Within DFT (r2SCAN), Hf3Sc2In3 (Immm, orthorhombic) is found to have a cell volume (Z = 2) of 351.1 Å³. Within DFT (r2SCAN), W4CrFePtCu (P2_1/m, monoclinic) is found to have a volume of the unit cell (Z = 10) of 1177 Å³.